Calculated properties

At the DFT-PBEsol level, ScPdIn<sub>2</sub> (P4/mmm, #123) shows a mean magnitude of the group velocity on the Fermi surface of 4.005 10⁵ m/s, a shear modulus (VRH average) of 37.02 GPa, an aggregate Young's modulus Y (VRH) of 98.39 GPa, an elastic tensor component C<sub>11</sub> of 123.5 GPa, an elastic tensor component C<sub>12</sub> of 75.39 GPa and an elastic tensor component C<sub>13</sub> of 86.70 GPa.
At the DFT (r2SCAN) level, NaLi<sub>2</sub>Sb (R3m, #160) shows an electron effective mass m* of 0.20 m_0.
According to r2SCAN+rVV10, Hf2Te3 (R-3) has a ⟨V<sub>Bader</sub>⟩(Hf) of 15.6 Å³ and a ⟨V<sub>Bader</sub>⟩(Te) of 35.6 Å³.
According to r2SCAN+rVV10 with HSE06 band edges, a Vac<sub>Hg</sub> center in HgCdTe<sub>2</sub> (P-4m2, #115) (at the chemical potential limit most favorable to the defect) has an E<sub>form</sub> (E<sub>F</sub> at midgap) of 1.13 eV.
According to PET-OMat-S (machine-learned potential), Ta<sub>4</sub>Nb<sub>3</sub>V (P4/mmm, #123) has an atomic volume of 17.7 Å3/atom.
According to r2SCAN+rVV10 with HSE06 band edges, the hexagonal Tl(10-10)/tetragonal SrS<sub>2</sub>(112) interface (remark: this method failed a lab check: a barrier's change between two metals on one substrate) has a Schottky barrier to the conduction band of 1.12 eV and a Schottky barrier to the valence band of 1.26 eV.
At the DFT (r2SCAN) level, Sc<sub>5</sub>GeS<sub>5</sub> (C2/m, #12) shows a critical temperature T<sub>c</sub> (Coulomb pseudopotential μ* = 0.10) of 0.00 K and a critical temperature T<sub>c</sub> (Coulomb pseudopotential μ* = 0.16) of 0.00 K.
According to r2SCAN and r2SCAN+rVV10, I-Cu2WS4 (I-42m) (remark: signs depend on the cell's orientation) has an ionic contribution to the Pockels coefficient r<sub>41</sub> of 0.19 pm/V and an ionic contribution to the Pockels coefficient r<sub>63</sub> of 0.24 pm/V.
At the hybrid DFT (HSE06) level, Pd<sub>3</sub>InSnBi (R3, #146) (in the unit cell of Au<sub>3</sub>InSnBi) shows a density of states within about 0.2 eV of the Fermi energy of 0.341 states/eV per atom.
According to r2SCAN+rVV10 with HSE06 band edges, orthorhombic GeS(100) with a cubic CdSe(110) overlayer has a band offset VBM(CdSe) − VBM(GeS) of -0.82 eV and a band offset CBM(CdSe) − CBM(GeS) of -1.12 eV.
At the DFT (r2SCAN) level, TaV4Mn5 (P4/mmm) (remark: metallic, and in good metals electrons carry most of the heat) shows a Pugh's ratio B/G of 1.41, a longitudinal sound velocity v<sub>L</sub> of 5.07 km s⁻¹, a shear wave velocity of 3.07 km s⁻¹, an average elastic wave velocity v<sub>m</sub> of 3.39 km s⁻¹, a Debye temperature of 422 K and a minimal lattice thermal conductivity (k<sub>min</sub>) of 1.1 W m-1 K-1.
According to HSE06 + SOC, conduction electrons in strontium bromide (Pnma, #62) has a (S²σ/τ)_max at T = 300 K subject to abs(S) ≥ 100 μV/K of 2.6 ×10¹⁰ W/(m K² s) and a (S²σ/τ)_max at T = 600 K subject to abs(S) ≥ 100 μV/K of 7.7 ×10¹⁰ W/(m K² s).
According to r2SCAN+rVV10, the interface between Co(0001) and rock salt-structured KBr(110) has an equilibrium interfacial distance d<sub>0</sub> of 2.60 angstrom.
According to r2SCAN + SOC, C24H24MnN6O10 (P-1) has a spin magnetization μ₀M of 0.10 T.
At the r2SCAN+rVV10 with HSE06 band edges level, a N<sub>Se</sub> center in ZnIn<sub>2</sub>TeSe<sub>3</sub> (P1, #1) (Wyckoff position 1a (0.39, 0.92, 0.26)) (remark: further charges may be stable) shows an E<sub>ZPL</sub> (electron capture, initial charge 0) of 1.05 eV, a Franck-Condon shift d<sub>FC</sub> for capture of an electron by a center of charge 0 of 0.36 eV, a ⟨ħω⟩ (e⁻ capture, initial q = 0) of 23 meV, a Huang–Rhys factor S (lower bound, electron capture, q = 0) of 15.8, a configuration-coordinate crossing-point barrier for electron capture by the 0 charge state of 0.32 eV and a luminescence band maximum for radiative capture of an electron by the defect with charge 0 of 0.68 eV.
According to DFT (r2SCAN), CaY2Ga6 (P6/mmm) has an average net Bader charge per Ca atom of 1.39 e, an average net Bader charge per Y atom of 1.66 e and an average net Bader charge per Ga atom of -0.79 e.